Calculated properties

Calculations on huntite-type neodymium gallium borate with Boltzmann equation in r²SCAN yield a Wigner coherence term as a fraction of the total lattice thermal conductivity at 300 K (r2SCAN, Boltzmann transport) of 9.71 %, a ratio of maximum to minimum directional lattice thermal conductivity at 300 K from the Boltzmann transport equation with the r2SCAN functional of 1.14, a minimum over directions of the r2SCAN lattice thermal conductivity (LTC) at 300 K of 4.85 W m⁻¹ K⁻¹, a mean phonon Γ/ω at 300 K (r2SCAN BTE) of 1.76 % and an average κL at 300 K (BTE, r2SCAN) of 5.07 W m⁻¹ K⁻¹.